Within r2SCAN+rVV10, Cl14 Hf1 Na1 (space group No. 1) is found to have a conventional cell volume of 460.6 Å³, a number of formula units Z of 1 and a volume per atom of 28.79 Å³.
Within r2SCAN+rVV10, Pd3AuTl2Se (space group I4/mmm) is found to have a conventional cell volume of 548.0 Å³ and a number of formula units Z of 4.
AlTaO4 (aluminum orthotantalate) (space group No. 36) was studied in GGA-PBEsol, where its conventional cell volume equals 284.8 Å³ and its number of formula units Z equals 4.
Within GAM, FeCoNi6 (space group Fm-3m) is found to have a conventional cell volume (Z = 4) of 357.9 Å³ and a volume per atom of 11.18 Å³.
Th3P4-type La3Se4 was studied in revPBE, where its conventional cell volume equals 770.0 Å³ and its number of atoms in the cell equals 28.
Within GGA-PBEsol, Pd4FePt3 (space group I4/mmm) is found to have a conventional cell volume (16 atoms) of 231.5 Å³.
Al3 As1 Ga1 N3 (space group No. 160) was studied in vdW-DF3-opt1, where its conventional cell volume (hexagonal axes) equals 314.7 Å³, its number of atoms in the cell equals 24 and its volume per atom equals 13.11 Å³.
B1 Co1 Ga1 (space group No. 51) was studied in r²SCAN, where its conventional cell volume equals 461.6 Å³, its number of atoms in the cell equals 42 and its volume per atom equals 10.99 Å³.
Within rev-vdW-DF2, C1 Ge1 O1 Pb1 (space group No. 156) is found to have a conventional cell volume (Z = 1) of 64.91 Å³ and a volume per atom of 16.23 Å³.
Ca1 Pt1 Sn1 (space group No. 216) was studied in GGA-PBE, where its conventional cell volume (12 atoms) equals 300.2 Å³.
Within rev-vdW-DF2, ZrS2 (zirconium disulphide) (space group No. 186) is found to have a conventional cell volume (6 atoms) of 136.2 Å³.
Within r²SCAN, F1 La1 O3 Se1 (space group No. 11) is found to have a conventional cell volume (Z = 2) of 233.7 Å³.